Computed values

compound & symmetry & theory & result \\
\hline
Ca3Ni2Ge8 & Cmmm & DFT-r2SCAN & Drude plasma energy ħΩ_p 4.07 eV; rms electron group velocity at E_F 6.39 ×10⁵ m/s; figure of merit ρ_0λ 20.8 ×10⁻¹⁶ Ω m²; ω_p,min 2.14 eV; maximum plasma frequency 5.19 eV; resistivity × MFP along the best axis 13.9 ×10⁻¹⁶ Ω m² \\
PdAuZn6 & P4/mmm & DFT-r2SCAN & Drude plasma energy ħΩ_p 7.85 eV; rms electron group velocity at E_F 12.6 ×10⁵ m/s; figure of merit ρ_0λ 10.5 ×10⁻¹⁶ Ω m²; ω_p,min 6.77 eV; maximum plasma frequency 8.35 eV; resistivity × MFP along the best axis 9.43 ×10⁻¹⁶ Ω m² \\
MgPd2Ga2 & P4/mbm & DFT-r2SCAN & Drude plasma energy ħΩ_p 5.17 eV; rms electron group velocity at E_F 8.31 ×10⁵ m/s; figure of merit ρ_0λ 16.2 ×10⁻¹⁶ Ω m²; ω_p,min 5.16 eV; maximum plasma frequency 5.18 eV; resistivity × MFP along the best axis 15.6 ×10⁻¹⁶ Ω m² \\
LaRhPdAl2 & P4/nmm & DFT-r2SCAN & Drude plasma energy ħΩ_p 3.84 eV; rms electron group velocity at E_F 4.57 ×10⁵ m/s; figure of merit ρ_0λ 16.8 ×10⁻¹⁶ Ω m²; ω_p,min 3.01 eV; maximum plasma frequency 4.19 eV; resistivity × MFP along the best axis 13.9 ×10⁻¹⁶ Ω m² \\
LaPt4Bi & F-43m & DFT-r2SCAN & Drude plasma energy ħΩ_p 2.92 eV; rms electron group velocity at E_F 4.24 ×10⁵ m/s; figure of merit ρ_0λ 27.6 ×10⁻¹⁶ Ω m² \\
Tb5S7 & C2/m & DFT-r2SCAN & Drude plasma energy ħΩ_p 2.19 eV; rms electron group velocity at E_F 6.15 ×10⁵ m/s; figure of merit ρ_0λ 64.6 ×10⁻¹⁶ Ω m²; ω_p,min 0.97 eV; maximum plasma frequency 3.33 eV; resistivity × MFP along the best axis 28.8 ×10⁻¹⁶ Ω m² \\
CrRh2Ir & Ama2 & DFT-r2SCAN & Drude plasma energy ħΩ_p 4.28 eV; rms electron group velocity at E_F 3.22 ×10⁵ m/s; figure of merit ρ_0λ 9.28 ×10⁻¹⁶ Ω m²; ω_p,min 3.21 eV; maximum plasma frequency 4.76 eV; resistivity × MFP along the best axis 7.71 ×10⁻¹⁶ Ω m² \\
LaPd2PtSi & I4mm & DFT-r2SCAN & Drude plasma energy ħΩ_p 3.91 eV; rms electron group velocity at E_F 4.58 ×10⁵ m/s; figure of merit ρ_0λ 15.6 ×10⁻¹⁶ Ω m²; ω_p,min 3.52 eV; maximum plasma frequency 4.60 eV; resistivity × MFP along the best axis 12.6 ×10⁻¹⁶ Ω m² \\
BaLa2Ag2Sn2 & R-3m & DFT-r2SCAN & Drude plasma energy ħΩ_p 0.57 eV; rms electron group velocity at E_F 2.38 ×10⁵ m/s; figure of merit ρ_0λ 390 ×10⁻¹⁶ Ω m²; ω_p,min 0.55 eV; maximum plasma frequency 0.61 eV; resistivity × MFP along the best axis 313 ×10⁻¹⁶ Ω m² \\
Ca2Ru2Si2B & C2/m & DFT-r2SCAN & Drude plasma energy ħΩ_p 3.13 eV; rms electron group velocity at E_F 4.62 ×10⁵ m/s; figure of merit ρ_0λ 23.9 ×10⁻¹⁶ Ω m²; ω_p,min 2.31 eV; maximum plasma frequency 3.54 eV; resistivity × MFP along the best axis 18.9 ×10⁻¹⁶ Ω m² \\
Sc2HfCo3 & P4/mmm & DFT-r2SCAN & Drude plasma energy ħΩ_p 4.53 eV; rms electron group velocity at E_F 5.91 ×10⁵ m/s; figure of merit ρ_0λ 14.6 ×10⁻¹⁶ Ω m²; ω_p,min 4.52 eV; maximum plasma frequency 4.53 eV; resistivity × MFP along the best axis 14.2 ×10⁻¹⁶ Ω m² \\
LaCoB & P4/nmm & r²SCAN+rVV10 & Drude plasma energy ħΩ_p 3.23 eV; rms electron group velocity at E_F 3.79 ×10⁵ m/s; figure of merit ρ_0λ 18.2 ×10⁻¹⁶ Ω m²; ω_p,min 2.47 eV; maximum plasma frequency 3.55 eV; resistivity × MFP along the best axis 15.2 ×10⁻¹⁶ Ω m² \\
Ca6Ag2AuN & P2_1/c & DFT-r2SCAN & Drude plasma energy ħΩ_p 1.39 eV; rms electron group velocity at E_F 2.60 ×10⁵ m/s; figure of merit ρ_0λ 70.8 ×10⁻¹⁶ Ω m²; ω_p,min 1.28 eV; maximum plasma frequency 1.50 eV; resistivity × MFP along the best axis 61.6 ×10⁻¹⁶ Ω m² \\
Hf2ZrCoCu2Al3 & Amm2 & DFT-r2SCAN & Drude plasma energy ħΩ_p 2.86 eV; rms electron group velocity at E_F 2.84 ×10⁵ m/s; figure of merit ρ_0λ 18.3 ×10⁻¹⁶ Ω m²; ω_p,min 2.46 eV; maximum plasma frequency 3.51 eV; resistivity × MFP along the best axis 13.4 ×10⁻¹⁶ Ω m² \\
Ir5ZnGa4 & P4/mmm & DFT-r2SCAN & Drude plasma energy ħΩ_p 4.81 eV; rms electron group velocity at E_F 9.13 ×10⁵ m/s; figure of merit ρ_0λ 21.0 ×10⁻¹⁶ Ω m²; ω_p,min 4.51 eV; maximum plasma frequency 4.96 eV; resistivity × MFP along the best axis 19.4 ×10⁻¹⁶ Ω m² \\
GdURu2 & P4/mmm & DFT-r2SCAN & Drude plasma energy ħΩ_p 3.46 eV; rms electron group velocity at E_F 3.89 ×10⁵ m/s; figure of merit ρ_0λ 18.3 ×10⁻¹⁶ Ω m²; ω_p,min 2.80 eV; maximum plasma frequency 3.75 eV; resistivity × MFP along the best axis 16.2 ×10⁻¹⁶ Ω m² \\